According to DFT (r2SCAN), Pd2PtZn3 (space group P4/mmm) has a unscreened plasma energy of free electrons of 7.20 eV, a least unscreened plasma energy over polarisations of 6.40 eV, a plasmonic quality −ε1/ε2 at 633 nm of 0.44, a sunlight absorbed by an opaque piece of 33 %, a daylight through a 10 nm film of 35 % and a width of hyperbolic range of 0.00 eV.

At the r2SCAN and r2SCAN+rVV10 level, Tl3TaSe4 (space group I-43m) (remark: signs depend on the cell's orientation) shows a Pockels coefficient (r41) of -0.34 pm/V.

According to DFT (r2SCAN), tetragonal Ti$_{2}$CrB$_{2}$ (space group P4/mbm) has a mean Bader basin volume (Ti) of 8.9 Å³, a mean Bader basin volume (Cr) of 12.8 Å³ and a mean Bader basin volume (B) of 11.6 Å³.

According to r2SCAN+DMFT at 600 K with a fixed double counting, tetragonal YCoGa$_{3}$Ge (space group I4/mmm) (double counting: fixed, bands: r2scan, kelvin: 600) has a magnetic ions' share of the states at the poorer edge of the gap by DMFT, taken as 0 if there is no gap or a wide band sets it of 0.00 %.